Calculated properties

Task: estimate the GFN1-xTB (tight binding) result for SC16 GaAs (Pa-3) (+3% uniaxial strain along [001], other dimensions held).
Answer: wavenumber of the lowest-lying optical phonon at the Brillouin zone centre (negative if imaginary) 50.87 cm-1

Q: What does r2SCAN with HSE06 band edges give for N on O's site in monoclinic AlNbO4 (C2/m) (site 4i at 0.36 0 0.3, in the growth that favours it most)?
A: The E$_{form}$ (E$_{F}$ at midgap) is 2.41 eV.

Task: estimate the DFT (r2SCAN) result for CsCl-type RuZr.
Answer: mean vibrational wavenumber of the Zr sublattice 180 cm-1 and mean vibrational wavenumber of the Ru sublattice 165 cm-1

Q: What does DFT (r2SCAN) give for Er3Pt4 (R-3)?
A: The shear modulus is 34.2 GPa, the Young's modulus is 94.3 GPa, the Poisson's ratio ν is 0.38, the mass per unit volume is 15.4 g/cm^3, the modulus of hydrostatic compression is 130 GPa and the universal anisotropy index (5G_V/G$_{R}$ + K$_{V}$/K$_{R}$ − 6) is 0.39.

Q: What does r2SCAN with spin–orbit coupling give for CoFe$_{2}$Zn (P4/mmm)?
A: The magnetocrystalline anisotropy constant is 1.92 MJ/m³, the E$_{MAE}$ is 0.19 meV per magnetic atom, the anisotropy field is 2.8 T, the κ (magnetic hardness) is 0.91, the theoretical (BH)_max is 582 kJ/m³ and the spin magnetization μ₀M is 1.71 T.

Q: What does DFT (r2SCAN) give for GeLuNi (Pnma)?
A: The electronic density of states at the Fermi level N(E$_{F}$) is 0.45 per eV per atom.

Task: estimate the DFT (r2SCAN) result for CuMoNbTi (F$\bar{4}$3m) (biaxially strained by +1% in the (001) plane) (remark: without LO-TO splitting).
Answer: highest Γ-point phonon frequency 237 cm-1

Q: What does hybrid DFT (HSE06) give for La2YIn3S6 (C2/m) (+0.75% biaxial strain in the (010) plane)?
A: The calculated E$_{g}$^dir is 2.296 eV, the hole effective mass m$_{h}$* harmonically averaged over directions is 0.338 mₑ, the strain energy is 0.699 meV/atom and the mean in-plane stress σ$_{∥}$ (positive = tensile) is 0.613 GPa.

Q: What does r2SCAN with HSE06 band edges give for vanadium substituting for aluminum in Al$_{2}$GeSe (I$\bar{4}$2d) (growth conditions most conducive to defect formation)?
A: The formation energy E$_{f}$ of the defect with charge +2 for a Fermi level at the top of the valence band is 2.54 eV, the formation energy E$_{f}$ of the defect with charge +1 for a Fermi level at the top of the valence band is 2.20 eV, the formation energy E$_{f}$ of the defect with charge 0 for a Fermi level at the top of the valence band is 2.39 eV, the formation energy E$_{f}$ of the defect with charge -1 for a Fermi level at the top of the valence band is 3.94 eV and the formation energy E$_{f}$ of the defect with charge -2 for a Fermi level at the top of the valence band is 6.24 eV.

Task: estimate the DFT (PBEsol) result for OSc$_{2}$ (C2/c).
Answer: V/N 15.1 Å³/atom

Task: estimate the DFT (r2SCAN) result for 99Ru Mössbauer spectroscopy of Mo$_{4}$RuV$_{5}$ (P4/mmm).
Answer: Ru Mössbauer isomer shift with respect to ruthenium metal 0.06 mm/s, quadrupole coupling eQV_zz at the Ru site -0.42 mm/s, EFG tensor eigenvalue V$_{zz}$ for Ru -5.43 ×10²¹ V/m² and quadrupole asymmetry parameter for ruthenium 0.00

Q: What does DFT (r2SCAN) give for AgInLaMg (F$\bar{4}$3m)?
A: The La 5d orbital occupancy per atom is 2.7, the E$_{F}$-referenced center of mass of the occupied La 5d partial DOS is -2.16 eV, the La 4f orbital occupancy per atom is 0.1, the E$_{F}$-referenced center of mass of the occupied La 4f partial DOS is -1.60 eV, the Ag 4d orbital occupancy per atom is 9.8 and the E$_{F}$-referenced center of mass of the occupied Ag 4d partial DOS is -4.98 eV.